[GFN1-xTB (tight binding)] tetragonal Al5P4Sb [I-4]: cell volume V (20 atoms) = 437.1 Å³
[DFT-r2SCAN] rhombohedral Cd2SnGeO6 [R3]: conventional cell volume (hexagonal axes) = 338.5 Å³, number of formula units Z = 3
[r2SCAN+rVV10] Mn3AlAs3 [Cmcm]: cell volume V (28 atoms) = 491.1 Å³
[DFT-r2SCAN] trigonal ZrSnC2 [P3m1]: volume of the unit cell (Z = 1) = 65.11 Å³, volume per atom = 16.28 Å³